Calculated properties

MnAsSe [P2_1/c]
functional: DFT-HSE06
calculated E_gap: 0.0 eV

Al7Sb [P-6m2]
functional: DFT-HSE06
atomic volume: 18 Å^3/atom

La3AuSnS7 [P6_3], electrons as charge carriers
functional: HSE06 with spin–orbit coupling
Seebeck coefficient S at T = 600 K and doping concentration 1e+18 cm⁻³: -638 μV K⁻¹
Seebeck coefficient S at T = 600 K and doping concentration 1e+19 cm⁻³: -441 μV K⁻¹
Seebeck coefficient S at T = 600 K and doping concentration 1e+20 cm⁻³: -249 μV K⁻¹
Seebeck coefficient S at T = 600 K and doping concentration 1e+21 cm⁻³: -83 μV K⁻¹

Sm(OH)2Cl [Pnma], electrons as charge carriers
functional: r²SCAN with spin–orbit coupling
Seebeck coefficient S at T = 600 K and doping concentration 1e+18 cm⁻³: -589 μV K⁻¹
Seebeck coefficient S at T = 600 K and doping concentration 1e+19 cm⁻³: -392 μV K⁻¹
Seebeck coefficient S at T = 600 K and doping concentration 1e+20 cm⁻³: -204 μV K⁻¹
Seebeck coefficient S at T = 600 K and doping concentration 1e+21 cm⁻³: -67 μV K⁻¹

ordered CdTe0.2S0.8 [P3m1]
functional: r²SCAN+rVV10
ΔEf: -0.7 eV/atom

Mg2ZnSn [Fm-3m]
functional: DFT-r2SCAN
nearest-neighbour bond length d(Mg–Sn): 3.00 Å
nearest-neighbour bond length d(Mg–Zn): 3.00 Å

(011)-oriented Ag2CuSeBr2 surface [Imm2]
functional: DFT-r2SCAN
surface formation energy: 0.2 J/m^2

CoNiW2P4 [P-3m1], +4.5% shear strain between [0001] and [1-100]
functional: r²SCAN+rVV10
density of states N(E) averaged over approximately EF ± 0.2 eV: 0.308 states/eV per atom

monoclinic ZrO2 [P21/c], Co on Zr's site, in the growth that favours it most
functional: r²SCAN with HSE06 band edges
defect formation energy ΔHD,q (q = 0, EF = EV): 2.77 eV
defect formation energy ΔHD,q (q = -1, EF = EV): 4.19 eV
defect formation energy ΔHD,q (q = -2, EF = EV): 6.60 eV

CuFeO3 [R-3]
functional: r²SCAN+U
15 component of the elastic stiffness tensor in Voigt notation: -3.5 GPa

silicon(IV) oxide [I4_1/amd], -0.5% uniaxial strain along [100]
functional: DFT-r2SCAN
c-axis lattice parameter: 42.09 Å
ρ_calc: 1.672 g/cm³
average nearest-neighbor distance: 1.610 Å
smallest first-neighbour distance of oxygen: 1.602 Å
largest O–ligand distance in the first coordination shell: 1.623 Å
avg. transverse strain εT: 0.148 %
experiment: unstrained SiO2 (hexagonal quartz-like): density 2.65 g/cm³

TiP2O6F2 [P-3m1], +1.5% biaxial strain in the (0001) plane, other dimensions held
functional: HSE06+BSE
Eb (lowest direct exciton): 1.409 eV
lowest bright exciton energy: 3.109 eV

Fr2PdS2 [Immm]
functional: r²SCAN+rVV10
b-axis hole mass mh,b: 0.93 m₀
hole mass along the a-axis: 1.1 m₀
hole effective mass along the c axis: 1.3 m₀

Cu6MnTaS8 [P-4m2]
functional: DFT-r2SCAN
Vzz(Mn): 0.37 ×10²¹ V/m²
manganese electric field gradient (EFG) asymmetry parameter: 0.00
magnitude of CQ(Mn): 2.96 MHz
highest NQR transition frequency for Mn: 0.887 MHz
Vzz(Ta): -1.19 ×10²¹ V/m²
tantalum electric field gradient (EFG) asymmetry parameter: 0.00

Pm-3m RuAl(100) on Pnma SrCO3(001)
functional: r²SCAN+rVV10 with HSE06 band edges
remark: this method failed a lab check: a barrier's change between two metals on one substrate
n-type barrier height: 2.14 eV
p-type barrier height: 4.27 eV

Na2TlUCl6 [R3]
functional: r²SCAN+U
me* (∥ ab): 3.9 m₀
me*[001]: 2.7 m₀